First-principles data

[LDA (VWN)] V6WSi in Pm-3, cubic: electronic DOS in a window of about ±0.2 eV centered on the Fermi energy = 0.843 states/eV per atom
[r2SCAN] LaTi2SnC in P4/mmm, tetragonal (remark: doubtful: the cells may be in different spin or electronic states, so their differences needn't come from the stated change): electronic DOS in a window of about ±0.2 eV centered on the Fermi energy = 0.669 states/eV per atom
[r2SCAN] NbRu5Ge4 in P4/mmm, tetragonal, at the lattice parameters of NbRu5Si4: electronic DOS in a window of about ±0.2 eV centered on the Fermi energy = 0.363 states/eV per atom
[PBEsol] HgAl8 in I4/mmm, tetragonal (remark: doubtful): electronic DOS in a window of about ±0.2 eV centered on the Fermi energy = 0.327 states/eV per atom
[r2SCAN] Au3AgIn3Sb2 in I-4m2, tetragonal, biaxially strained by -3% in the (110) plane: electronic DOS in a window of about ±0.2 eV centered on the Fermi energy = 0.273 states/eV per atom, ⟨σ∥⟩ (tension positive) = -2.030 GPa
[r2SCAN] HfNbN2 in P6_3/mmc, hexagonal (remark: doubtful): electronic DOS in a window of about ±0.2 eV centered on the Fermi energy = 0.488 states/eV per atom
[PBEsol] In4O3 in I4/mmm: electronic DOS in a window of about ±0.2 eV centered on the Fermi energy = 0.321 states/eV per atom
[MN12-SX] Ba2PtCuSb2 in P-6m2, +3% biaxial strain in the (0001) plane: electronic DOS in a window of about ±0.2 eV centered on the Fermi energy = 0.407 states/eV per atom
[PBEsol] Mg3Sc4Zr in P4/mmm: electronic DOS in a window of about ±0.2 eV centered on the Fermi energy = 1.208 states/eV per atom, modulus of rigidity (Hill average) = 29.11 GPa, E_VRH = 74.17 GPa, C11 = 99.45 GPa, C12 = 18.67 GPa, C13 = 48.10 GPa
[PBEsol] Nb in Fddd, orthorhombic, biaxially strained by -0.75% in the (010) plane: electronic DOS in a window of about ±0.2 eV centered on the Fermi energy = 1.100 states/eV per atom, mean Fermi speed = 5.687 10⁵ m/s, energy difference ΔE with respect to the unstrained lattice = 1.347 meV atom⁻¹, ⟨σ∥⟩ (tension positive) = -1.539 GPa
[HSE06] YbRuIn2 in Cmcm: electronic DOS in a window of about ±0.2 eV centered on the Fermi energy = 0.291 states/eV per atom
[SCAN] TaCo2Ga in P4/mmm, tetragonal: electronic DOS in a window of about ±0.2 eV centered on the Fermi energy = 0.371 states/eV per atom, mean Fermi speed = 3.802 10⁵ m/s, spin polarization near EF = 90.24 %, largest atomic spin magnetic moment = 1.174 μ_B
[PBEsol] Sc3PdC in I4/mcm, tetragonal: electronic DOS in a window of about ±0.2 eV centered on the Fermi energy = 1.012 states/eV per atom
[AM05] WNb2Si2 in P4/mbm, tetragonal: electronic DOS in a window of about ±0.2 eV centered on the Fermi energy = 0.560 states/eV per atom
[rMS-RPBEl] Ti3Fe2Zn in P4/mmm, tetragonal: electronic DOS in a window of about ±0.2 eV centered on the Fermi energy = 0.361 states/eV per atom
[SCAN] V4GaGe in P4/mmm, tetragonal: electronic DOS in a window of about ±0.2 eV centered on the Fermi energy = 0.700 states/eV per atom
[r2SCAN] CaCu3PdZn2 in Fmm2, orthorhombic, biaxially strained by -0.8% in the (001) plane (remark: doubtful): electronic DOS in a window of about ±0.2 eV centered on the Fermi energy = 0.328 states/eV per atom
[TASK] BaSrMgPd(11-20) in R3m, rhombohedral, 11.4 Å thick: electronic DOS in a window of about ±0.2 eV centered on the Fermi energy = 0.620 states/eV per atom
[N12-SX] Sr2TiBiO6 in R-3, rhombohedral: electronic DOS in a window of about ±0.2 eV centered on the Fermi energy = 0.184 states/eV per atom
[LDA] Zn6NSbBi2 in Fm-3m, cubic (remark: doubtful): electronic DOS in a window of about ±0.2 eV centered on the Fermi energy = 0.476 states/eV per atom
[r2SCAN] LiSmS2 in R-3m, rhombohedral, +2.25% shear, axes [0001] and [11-20]: electronic DOS in a window of about ±0.2 eV centered on the Fermi energy = 0.587 states/eV per atom, mean Fermi speed = 0.740 10⁵ m/s, spin polarization near EF = 100 %, largest atomic spin magnetic moment = 4.946 μ_B
[r2SCAN+SOC] ScTaP2 in I4_1/amd, tetragonal: electronic DOS in a window of about ±0.2 eV centered on the Fermi energy = 0.466 states/eV per atom
[r2SCAN] Mg4RuZn3 in P4/mmm, tetragonal: electronic DOS in a window of about ±0.2 eV centered on the Fermi energy = 0.379 states/eV per atom
[TASK] WFe2Ni in P4/mmm, tetragonal (remark: doubtful): electronic DOS in a window of about ±0.2 eV centered on the Fermi energy = 0.711 states/eV per atom, mean Fermi speed = 3.177 10⁵ m/s, spin polarization near EF = 5.06 %, largest atomic spin magnetic moment = 2.079 μ_B
[HSE06] NbWV2Si4 in Pmm2, orthorhombic: electronic DOS in a window of about ±0.2 eV centered on the Fermi energy = 0.404 states/eV per atom
[r2SCAN] In4NAs3 in Pmm2, orthorhombic, (001) biaxial strain, ε∥ = +1.5%, ε⊥ = 0: electronic DOS in a window of about ±0.2 eV centered on the Fermi energy = 0.029 states/eV per atom, energy difference ΔE with respect to the unstrained lattice = 4.737 meV atom⁻¹, ⟨σ∥⟩ (tension positive) = 2.112 GPa
[r2SCAN] Pt2MgGa in P4/mmm, tetragonal: electronic DOS in a window of about ±0.2 eV centered on the Fermi energy = 0.266 states/eV per atom, modulus of rigidity (Hill average) = 58.45 GPa, E_VRH = 156.3 GPa, C11 = 236.8 GPa, C12 = 95.41 GPa, C13 = 141.6 GPa
[r2SCAN+D3(BJ)+SOC] WTaS2Se2 in P-6m2, hexagonal: electronic DOS in a window of about ±0.2 eV centered on the Fermi energy = 0.363 states/eV per atom
[LAK] C15 ZrCr2: electronic DOS in a window of about ±0.2 eV centered on the Fermi energy = 0.571 states/eV per atom
[LDA] CaPt2GaPb in P4/nmm, -0.8% biaxial strain in the (001) plane: electronic DOS in a window of about ±0.2 eV centered on the Fermi energy = 0.496 states/eV per atom
[PBEsol] TiPdGe in P-62m, hexagonal: electronic DOS in a window of about ±0.2 eV centered on the Fermi energy = 0.540 states/eV per atom
[TM] MoRu2Co in P4/mmm, tetragonal: electronic DOS in a window of about ±0.2 eV centered on the Fermi energy = 0.881 states/eV per atom, mean Fermi speed = 4.023 10⁵ m/s